{"formula": "Tb5BS4", "sg": "I4/m", "xc": "r2SCAN+rVV10", "elongation ratio of the Wulff shape": 1, "Wulff shape flatness": 1.01, "percentage of total facet area from the dominant form in the equilibrium morphology [%]": 44, "mean specific surface energy of the Wulff polyhedron [J/m²]": 1.03, "5 nm particle formation energy [eV/atom]": -1.844, "particle sphericity from the Wulff construction": 0.85}
{"formula": "Lu3Si4", "sg": "#63", "xc": "r2SCAN+rVV10", "elongation ratio of the Wulff shape": 1.04, "Wulff shape flatness": 1.051, "percentage of total facet area from the dominant form in the equilibrium morphology [%]": 20, "mean specific surface energy of the Wulff polyhedron [J/m²]": 1.45, "5 nm particle formation energy [eV/atom]": -0.528, "particle sphericity from the Wulff construction": 0.95}
{"formula": "Li3Cu4CoO8", "sg": "#12", "xc": "r2SCAN", "elongation ratio of the Wulff shape": 1.03, "Wulff shape flatness": 1.77, "percentage of total facet area from the dominant form in the equilibrium morphology [%]": 47, "mean specific surface energy of the Wulff polyhedron [J/m²]": 0.888, "5 nm particle formation energy [eV/atom]": -1.155, "particle sphericity from the Wulff construction": 0.80}
{"formula": "NASICON-type KZr2(AsO4)3", "xc": "r2SCAN+rVV10", "elongation ratio of the Wulff shape": 1.06, "Wulff shape flatness": 1, "percentage of total facet area from the dominant form in the equilibrium morphology [%]": 87, "mean specific surface energy of the Wulff polyhedron [J/m²]": 0.80, "5 nm particle formation energy [eV/atom]": -2.196, "particle sphericity from the Wulff construction": 0.85}
{"formula": "Hf8C3N2", "sg": "#12", "xc": "r2SCAN", "elongation ratio of the Wulff shape": 1.01, "Wulff shape flatness": 1.037, "percentage of total facet area from the dominant form in the equilibrium morphology [%]": 49, "mean specific surface energy of the Wulff polyhedron [J/m²]": 2.05, "5 nm particle formation energy [eV/atom]": -0.885, "particle sphericity from the Wulff construction": 0.87}
{"formula": "GdBiO3", "sg": "#148", "xc": "r2SCAN", "elongation ratio of the Wulff shape": 1, "Wulff shape flatness": 2.63, "percentage of total facet area from the dominant form in the equilibrium morphology [%]": 48, "mean specific surface energy of the Wulff polyhedron [J/m²]": 0.43, "5 nm particle formation energy [eV/atom]": -2.388, "particle sphericity from the Wulff construction": 0.78}
{"formula": "Ti2GaN MAX phase", "xc": "r2SCAN", "elongation ratio of the Wulff shape": 1.41, "Wulff shape flatness": 1, "percentage of total facet area from the dominant form in the equilibrium morphology [%]": 45, "mean specific surface energy of the Wulff polyhedron [J/m²]": 2.008, "5 nm particle formation energy [eV/atom]": -1.117, "particle sphericity from the Wulff construction": 0.93}
{"formula": "CoIr5", "sg": "Cmmm", "xc": "r2SCAN", "elongation ratio of the Wulff shape": 1, "Wulff shape flatness": 1, "mean specific surface energy of the Wulff polyhedron [J/m²]": 2.57, "5 nm particle formation energy [eV/atom]": 0.304}
{"formula": "Rh7Bi4S4", "sg": "#12", "xc": "r2SCAN+rVV10", "elongation ratio of the Wulff shape": 1.07, "Wulff shape flatness": 1.394, "percentage of total facet area from the dominant form in the equilibrium morphology [%]": 19, "mean specific surface energy of the Wulff polyhedron [J/m²]": 0.95, "5 nm particle formation energy [eV/atom]": -0.262, "particle sphericity from the Wulff construction": 0.93}